r2SCAN predicts that CsTl5O8 (C2/m) has a hole mass (at 7° from the normal to the bc plane) of 2.7 m_e, a hole mass (along b) of 4.7 m_e and a hole mass (at 7° from c) of 7.5 m_e.
r2SCAN predicts that monoclinic silicon diphosphate has an elastic constant (C46) of 10.9 GPa.
LC-ωPBE gives MgZrN$_{2}$ (#166) ((0001)-plane biaxial strain: +1%) a calculated band gap of 7.0 eV.
r2SCAN predicts that PdCu$_{2}$ (#12) (uniaxially strained by +1.2% along [100]) has a longest distance from Cu to its first shell of neighbours of 2.674 Å and a mean transverse strain of -0.512 %.